Cd1 Cl6 Cs1 Tb1 (P312)
functional: r2SCAN+rVV10
electron DOS effective mass: 0.83 m0
effective density of states in the conduction band at 300 K: 1.9e+19 cm⁻³
splitting between the lowest and second-lowest conduction bands: 1.09 eV
effective mass of a hole (m*h): 11 m0
hole DOS effective mass: 14 m0
VB effective density of states at 300 K: 1.3e+21 cm⁻³

hexagonal cadmium monosulfide
functional: r2SCAN+rVV10
electron DOS effective mass: 0.16 m0
effective density of states in the conduction band at 300 K: 1.6e+18 cm⁻³
splitting between the lowest and second-lowest conduction bands: 1.50 eV
effective mass of a hole (m*h): 1.2 m0
hole DOS effective mass: 1.9 m0
VB effective density of states at 300 K: 6.7e+19 cm⁻³
experimental value: hole mass 0.8 m_e (300 K)

La4 O9 Zn3 (Pnma)
functional: r²SCAN
electron DOS effective mass: 1.2 m0
effective density of states in the conduction band at 300 K: 3.1e+19 cm⁻³
splitting between the lowest and second-lowest conduction bands: 0.00 eV
effective mass of a hole (m*h): 0.79 m0
hole DOS effective mass: 2.1 m0
VB effective density of states at 300 K: 7.7e+19 cm⁻³

H7 Sr3 Tc1 (P6_3/mmc)
functional: r²SCAN
electron DOS effective mass: 2.0 m0
effective density of states in the conduction band at 300 K: 7.1e+19 cm⁻³
splitting between the lowest and second-lowest conduction bands: 0.41 eV
effective mass of a hole (m*h): 4.3 m0
hole DOS effective mass: 7.4 m0
VB effective density of states at 300 K: 5.1e+20 cm⁻³

Sc1 Te6 Y3 (R-3)
functional: r2SCAN+rVV10
electron DOS effective mass: 6.1 m0
effective density of states in the conduction band at 300 K: 3.8e+20 cm⁻³
splitting between the lowest and second-lowest conduction bands: 0.00 eV
effective mass of a hole (m*h): 0.67 m0
hole DOS effective mass: 1.2 m0
VB effective density of states at 300 K: 3.1e+19 cm⁻³

F1 Mo1 O4 Sm1 (P2_1/c)
functional: r²SCAN
electron DOS effective mass: 5.8 m0
effective density of states in the conduction band at 300 K: 3.5e+20 cm⁻³
splitting between the lowest and second-lowest conduction bands: 0.00 eV
effective mass of a hole (m*h): 4.3 m0
hole DOS effective mass: 5.3 m0
VB effective density of states at 300 K: 3.1e+20 cm⁻³

CaLaCuS3 (Pnma)
functional: r²SCAN
electron DOS effective mass: 1.7 m0
effective density of states in the conduction band at 300 K: 5.5e+19 cm⁻³
splitting between the lowest and second-lowest conduction bands: 0.03 eV
effective mass of a hole (m*h): 0.90 m0
hole DOS effective mass: 0.90 m0
VB effective density of states at 300 K: 2.1e+19 cm⁻³

Cr2SeS3 (P3m1)
functional: r2SCAN+rVV10
electron DOS effective mass: 7.4 m0
effective density of states in the conduction band at 300 K: 5.1e+20 cm⁻³
spacing of the two lowest conduction bands in the spin channel of the CBM: 0.00 eV
effective mass of a hole (m*h): 5.9 m0
hole DOS effective mass: 7.4 m0
VB effective density of states at 300 K: 5e+20 cm⁻³

Br2 Ce1 I4 Na3 (C2)
functional: r2SCAN+U
electron DOS effective mass: 32 m0
effective density of states in the conduction band at 300 K: 4.5e+21 cm⁻³
spacing of the two lowest conduction bands in the spin channel of the CBM: 0.00 eV
energy of the opposite-spin conduction band minimum above the CBM: 0.87 eV
hole DOS effective mass: 22 m0
VB effective density of states at 300 K: 2.6e+21 cm⁻³

Ag3 K4 O6 (C2/m)
functional: r²SCAN
electron DOS effective mass: 15 m0
effective density of states in the conduction band at 300 K: 1.4e+21 cm⁻³
spacing of the two lowest conduction bands in the spin channel of the CBM: 0.05 eV
effective mass of a hole (m*h): 3.6 m0
hole DOS effective mass: 6.2 m0
VB effective density of states at 300 K: 3.9e+20 cm⁻³

dibismuth tritelluride (P-3m1)
functional: r2SCAN+rVV10
electron DOS effective mass: 0.22 m0
effective density of states in the conduction band at 300 K: 2.7e+18 cm⁻³
splitting between the lowest and second-lowest conduction bands: 0.33 eV
effective mass of a hole (m*h): 0.40 m0
hole DOS effective mass: 0.44 m0
VB effective density of states at 300 K: 7.4e+18 cm⁻³
experimental value: Bi2Te3 (R-3m): hole mass 0.21 m_e (300 K)

C2 Cs1 Mn1 O6 (P-1)
functional: r2SCAN+U
electron DOS effective mass: 12 m0
effective density of states in the conduction band at 300 K: 1.1e+21 cm⁻³
spacing of the two lowest conduction bands in the spin channel of the CBM: 2.13 eV
effective mass of a hole (m*h): 12 m0
hole DOS effective mass: 12 m0
VB effective density of states at 300 K: 1e+21 cm⁻³